1. brannerite-type zinc metavanadate, substitutional Li on the Zn site: HSE (3+/-) thermodynamic transition level above the valence band edge 1.34 eV, (3+/-) thermodynamic transition level below the conduction band edge 2.65 eV
2. Pnma Sb2S3(100) on Pnma YScO3(001): r2SCAN+rVV10 with HSE06 band edges ΔE_v (Sb2S3 relative to YScO3) 1.38 eV, ΔE_c (Sb2S3 relative to YScO3) -3.14 eV
3. Zr3Ni4Bi4 (space group I-42m): r²SCAN B/G 1.79, longitudinal sound velocity v_L 4.38 km s⁻¹, transverse acoustic velocity 2.48 km s⁻¹, average acoustic velocity 2.75 km s⁻¹, Debye temp. 295 K, minimum lattice thermal conductivity κ_min 0.67 W/(m K)
4. YAu7Zn5 intermetallic (space group Imm2): r²SCAN ħω_p 4.98 eV, Fermi-surface rms average of v_F 7.10 ×10⁵ m/s, ρλ 14.9 ×10⁻¹⁶ Ω m², ω_p,min 4.69 eV, highest plasma frequency ω_p in any direction 5.19 eV, resistivity–mean free path product along the best axis 14.4 ×10⁻¹⁶ Ω m²
5. I2Pd2S (space group I4_1/amd): HSE theoretical bandgap 1.5 eV
6. MgHfO3 (space group R3c): SOGGA11-X theoretical direct gap E_g,dir 9.212 eV
7. Pr3Ag4Sn4 intermetallic (space group Immm): r²SCAN elastic stiffness C11 134 GPa, elastic stiffness C12 57.5 GPa, elastic stiffness C13 42.1 GPa, elastic stiffness C22 121 GPa, elastic stiffness C23 45.8 GPa, elastic stiffness C33 140 GPa
8. AgCuSb2Se4 (space group C2): r2SCAN+rVV10 B/G 2.59, longitudinal sound velocity v_L 2.99 km s⁻¹, transverse acoustic velocity 1.51 km s⁻¹, average acoustic velocity 1.69 km s⁻¹, Debye temp. 174 K, minimum lattice thermal conductivity κ_min 0.40 W/(m K)
9. V/InGaAs2(001) Schottky contact: r2SCAN with HSE06 band edges (remark: this method failed a lab check: a barrier's change between two contacts on one III–V crystal; this method failed a lab check: a barrier's change between two nitrides or other such compounds on Si or Ge) barrier height Φ_Bp 0.52 eV
10. Cs4Mg3H10 (space group Cmce), Tb on Mg's site, site 8f at 0 0.12 0.84: r2SCAN with HSE06 band edges number of unpaired non-4f electrons (q = +1) 0.00, number of unpaired non-4f electrons (q = 0) 1, number of unpaired non-4f electrons (q = -1) 2
11. S2SbV (space group C2/c): r²SCAN vanadium 3d occupation number per atom 3.7, centroid of the occupied V 3d PDOS (E_F = 0) -2.22 eV, antimony 5s occupation number per atom 1.9, centroid of the occupied Sb 5s PDOS (E_F = 0) -8.94 eV, antimony 5p occupation number per atom 2.8, centroid of the occupied Sb 5p PDOS (E_F = 0) -3.41 eV
12. (010) double perovskite La2LiO6Sb surface, 8.6-Å-thick slab: GGA-PBEsol CBM depth below vacuum 3.4 eV
13. ordered ZnGeP1.5As0.5 (space group C2): GGA-PBEsol volume per atom 20 Å³/atom
14. iridium silicide (Ir4Si5) (space group P2_1/m): r²SCAN incompressibility 218 GPa
15. (100) Ca2Ge3O8 surface (space group C2/m), Ca termination above 4 O, from the bulk band edges: HSE CBM depth below vacuum -0.9 eV
16. lutetium scandium oxide (Lu3ScO6) (space group R-3), Lu interstitial: r2SCAN with HSE06 band edges emission linewidth at 300 K for hole capture by the +2 charge state 0.67 eV
17. InGa3AlN5 (space group R3m): PET-OMAD-S (machine-learned potential) (remark: without LO-TO splitting) ω_max(Γ) 757 cm⁻¹
18. Pd5Pt2Zn4 intermetallic (space group C2/m): r²SCAN ħω_p 4.76 eV, Fermi-surface rms average of v_F 5.89 ×10⁵ m/s, ρλ 13.8 ×10⁻¹⁶ Ω m², ω_p,min 3.88 eV, highest plasma frequency ω_p in any direction 5.33 eV, resistivity–mean free path product along the best axis 11.2 ×10⁻¹⁶ Ω m²
19. CoZnSn intermetallic (space group P2_1/m): r²SCAN cobalt 3d occupation number per atom 8.0, centroid of the occupied Co 3d PDOS (E_F = 0) -2.21 eV, zinc 3d occupation number per atom 10, centroid of the occupied Zn 3d PDOS (E_F = 0) -7.55 eV, tin 5s occupation number per atom 1.6, centroid of the occupied Sn 5s PDOS (E_F = 0) -7.68 eV
20. strontium calcium germanide (SrCa2Ge6) (space group P6/mmm): r²SCAN ε_2 at 0.5 eV excluding the intraband (Drude) term 30, ε_2 at 0.75 eV excluding the intraband (Drude) term 58, ε_2 at 1 eV excluding the intraband (Drude) term 28, ε_2 at 1.25 eV excluding the intraband (Drude) term 16, ε_2 at 1.5 eV excluding the intraband (Drude) term 13, ε_2 at 2 eV excluding the intraband (Drude) term 22
21. magnesium gallium arsenide (MgGaAs) (space group Cmcm): r²SCAN incompressibility 64 GPa
22. Bi2BrHoO4 (space group P4/mmm): r²SCAN elastic shear modulus 42.8 GPa, Young's modulus (Y) 108 GPa, Poisson ratio 0.26, density 8.73 g/cc, inverse volume compressibility 67.6 GPa, universal elastic anisotropy index 1.5
23. Ia-3 Y2O3(110) on Pm-3m CsPbBr3(110): r2SCAN+rVV10 work of interfacial separation 0.69 J m⁻², shortest film–substrate distance 2.24 Å, interface dipole barrier -2.02 eV
24. platinum aluminum silicide (Pt6AlSi2) (space group P-62m), (10-10)-oriented surface: r²SCAN surface energy γ 1.5 J m⁻²